Simulation summary

When ordered Rb$_{2}$S$_{0.5}$Se$_{0.5}$ (space group R$\bar{3}$m) is calculated with r2SCAN, the calculated energy gap is 2.25 eV. When Ti$_{2}$ZrMoO$_{8}$ (space group P422) is calculated with SCAN, the calculated energy gap is 0.55 eV.